Computed values

crystal, space group, system, theory, remark, result
tetragonal LiCaPaF8, "I-4, No. 82", -, r²SCAN, -, distance to the convex hull 0.0 meV atom⁻¹; atomisation energy per atom 5.50 eV/atom; density 4.74 g/cc; formation energy E_f calculated with spin–orbit coupling (SOC) -3.961 eV/atom
CuPt-ordered Ga0.5Al0.5As, "R3m, No. 160", "aluminum vacancy, at the allowed chemical potentials that minimize its formation energy", r2SCAN with HSE06 band edges, further charges may be stable, E_form (EF at midgap) 2.86 eV
tetragonal TiIrAuZn, "P4mm, No. 99", -, r²SCAN, -, bulk elastic modulus 172 GPa
Cmcm TlI(010) on P63/mmc MoTe2(0001), -, -, r2SCAN+rVV10 with HSE06 band edges, -, barrier height for holes going from TlI to MoTe2 -0.199 eV; barrier height for electrons going from MoTe2 to TlI 0.843 eV
trigonal TlPbNpBr6, "P-31c, No. 163", -, r2SCAN+U, -, magnetic polarization J 0.13 T
triclinic Cs6U5O12(AsO4)4, "P-1, No. 2", -, r²SCAN, -, As 4s orbital occupancy per atom 0.5; centroid of the occupied As 4s PDOS (E_VBM = 0) -8.05 eV; As 4p orbital occupancy per atom 1.2; centroid of the occupied As 4p PDOS (E_VBM = 0) -4.40 eV; O 2p orbital occupancy per atom 4.7; centroid of the occupied O 2p PDOS (E_VBM = 0) -2.17 eV
orthorhombic ErPtGe, "Pnma, No. 62", -, r²SCAN, -, shear modulus μ 61 GPa; Young's modulus E 159 GPa
monoclinic Sr2Ag2NpS5, "C2/m, No. 12", -, r²SCAN, -, electron effective mass along b 6.4 m0; effective mass of electrons at an angle of 11° to the normal of the ab plane 8.1 m0